NbFeO2F4 (Cmmm, no. 65); r²SCAN+U+rVV10; unit-cell volume (Z = 2) 244.2 Å³
tetragonal SrC2; rSCAN; unit cell volume (6 atoms) 114.1 Å³; volume per atom 19.02 Å³
La2CdSi (Fm-3m); MACE-MPA-0 (machine-learned potential); unit cell volume 441.2 Å³; number of atoms in the cell 16; volume per atom 27.58 Å³
AuAgPd2In2 (P3m1); DFT (PBEsol); unit cell volume (Z = 1) 102.3 Å³
AgCsI2 (I-4m2, no. 119); r²SCAN+rVV10; unit cell volume (Z = 2) 322.2 Å³; volume per atom 40.27 Å³
NbTi4N5 (R-3m, no. 166); r2SCAN meta-GGA; unit cell volume (hexagonal axes) 291.9 Å³; number of atoms in the cell 30
AuNb2Hf (P4/mmm, no. 123); MS-B86bl; unit cell volume (Z = 1) 73.91 Å³
FeB-type MnB (Pnma); PBE+D3; unit cell volume (8 atoms) 65.04 Å³
LuTlS2 (R-3m, no. 166); MACE-MPA-0 (machine-learned potential); cell volume (hexagonal axes) 305.9 Å³; number of atoms in the cell 12; volume per atom 25.49 Å³
GaAl2PAs2 (I-4m2); PET-OMAD-S (machine-learned potential); volume of the conventional unit cell 263.8 Å³; number of formula units Z 2
Sn3InRb2O8 (R-3m, no. 166); r2SCAN meta-GGA; unit cell volume (hexagonal axes, 42 atoms) 746.8 Å³; volume per atom 17.78 Å³
ThC12 (Fm-3m, no. 225); DFT (PBEsol); unit cell volume 377.6 Å³; number of formula units Z 4
ferroelectric RDP (RbH2PO4); HSE06 hybrid DFT; cell volume (64 atoms) 878.7 Å³
SrMgCu2 (Pmmn); r2SCAN meta-GGA; unit-cell volume 183.6 Å³; number of formula units Z 2; volume per atom 22.95 Å³
TiS3 (Cmcm, no. 63); r²SCAN+D3(BJ); conventional cell volume 298.9 Å³; number of formula units Z 4; volume per atom 18.68 Å³
MgBaS2 (Cmcm, no. 63); HSE06 hybrid DFT; cell volume (Z = 4) 420.0 Å³
Sb2SSeTe (C2/m, no. 12); rev-vdW-DF2; conventional cell volume (20 atoms) 563.0 Å³
WTiO5 (Cc, no. 9); vdW-DF; unit cell volume 335.8 Å³; number of atoms in the cell 28
In2Ag2Sb (P-3m1, no. 164); DFT (PBEsol); volume of the conventional unit cell 117.7 Å³; number of formula units Z 1
MgGeBi2 (P4/mmm, no. 123); PET-OMat-S (machine-learned potential); unit cell volume (4 atoms) 106.9 Å³; volume per atom 26.72 Å³
Mg3Ti2O7 (Cmc21); MACE-MPA-0 (machine-learned potential); volume of the unit cell (48 atoms) 502.4 Å³
ZnNiRuTa (F-43m, no. 216); DFT (PBEsol); unit cell volume (16 atoms) 218.5 Å³
Hg4CdSe3Te2 (Imm2, no. 44); SOGGA; cell volume V 613.7 Å³; number of formula units Z 2
monoclinic W18O49; r2SCAN meta-GGA; volume of the unit cell 882.4 Å³; number of formula units Z 1; volume per atom 13.17 Å³
NpURb2N4 (P2/m, no. 10); r2SCAN meta-GGA; unit-cell volume (Z = 1) 145.4 Å³
PbGeSi4 (Cm, no. 8); HSE06 hybrid DFT; cell volume (Z = 2) 277.6 Å³; volume per atom 23.14 Å³
PtPb (P63/mmc); PET-MAD-S 1.6 (machine-learned potential); cell volume V (Z = 2) 90.01 Å³; volume per atom 22.50 Å³
half-Heusler NbCoSb (F-43m); DFT (PBE); unit cell volume 213.1 Å³; number of atoms in the cell 12
Sc2O3 (R-3c, no. 167); r2SCAN meta-GGA; volume of the unit cell (hexagonal axes) 350.3 Å³; number of formula units Z 6
SnCa2Te3 (P-3m1, no. 164); r²SCAN+rVV10; unit cell volume (6 atoms) 193.3 Å³; volume per atom 32.21 Å³
AlYO3 (R-3c, no. 167); SevenNet-0 (machine-learned potential); unit cell volume (hexagonal axes, Z = 6) 312.3 Å³
BaCs6I8 (R-3, no. 148); r²SCAN+rVV10; volume of the unit cell (hexagonal axes, 45 atoms) 2414 Å³; volume per atom 53.65 Å³